Computed values

Formula	Symmetry	Theory	Result
CH2HgN5	P21/c	r2SCAN+rVV10	E_hull 256 meV/atom; cohesive energy of the solid 4.01 eV atom⁻¹; D_calc 4.47 g/cm3; formation energy E_f calculated with spin–orbit coupling (SOC) 0.112 eV atom⁻¹
RbMgBO3	P213	r2SCAN	E_hull 0.0 meV/atom; cohesive energy of the solid 5.48 eV atom⁻¹; D_calc 3.36 g/cm3
K2CeNpN4	P2/m	r2SCAN	E_hull 0.0 meV/atom; cohesive energy of the solid 4.73 eV atom⁻¹; D_calc 6.14 g/cm3; formation energy E_f calculated with spin–orbit coupling (SOC) -1.107 eV atom⁻¹
K3Pu(PO4)2	P21/m	r2SCAN	E_hull 0.0 meV/atom; cohesive energy of the solid 5.27 eV atom⁻¹; D_calc 4.56 g/cm3; formation energy E_f calculated with spin–orbit coupling (SOC) -2.737 eV atom⁻¹
Rb3TcH8	I-42m	r2SCAN	E_hull 0.0 meV/atom; cohesive energy of the solid 2.56 eV atom⁻¹; D_calc 3.39 g/cm3
Cu(BF4)F	C2/c	r2SCAN	E_hull 0.0 meV/atom; cohesive energy of the solid 4.60 eV atom⁻¹; D_calc 3.29 g/cm3
ordered Rb0.5K1.5CuAs	Pm	r2SCAN+rVV10	E_hull 4 meV/atom; cohesive energy of the solid 2.68 eV atom⁻¹; D_calc 3.57 g/cm3
K5OI2Br	Immm	r2SCAN+rVV10	E_hull 46 meV/atom; cohesive energy of the solid 2.90 eV atom⁻¹; D_calc 2.89 g/cm3; formation energy E_f calculated with spin–orbit coupling (SOC) -1.574 eV atom⁻¹